Computed values

crystal; space group; method; remark; result
CaSi7N10; Pc; DFT (r2SCAN); signs depend on the cell's orientation; "piezoelectric strain coefficient (d11) -1.0 pC/N; piezoelectric strain coefficient (d12) 1.2 pC/N; piezoelectric strain coefficient (d13) 1.0 pC/N; piezoelectric strain coefficient (d15) 3.4 pC/N; piezoelectric strain coefficient (d24) -0.9 pC/N; piezoelectric strain coefficient (d26) 1.2 pC/N"
monoclinic CrLiP2O7; P21, no. 4; r2SCAN+U and HSE06; signs depend on the cell's orientation; "piezoelectric strain coefficient (d14) 1.7 pC/N; piezoelectric strain coefficient (d16) 1.7 pC/N; piezoelectric strain coefficient (d21) 0.6 pC/N; piezoelectric strain coefficient (d22) 0.9 pC/N; piezoelectric strain coefficient (d23) 2.0 pC/N; piezoelectric strain coefficient (d25) 1.6 pC/N"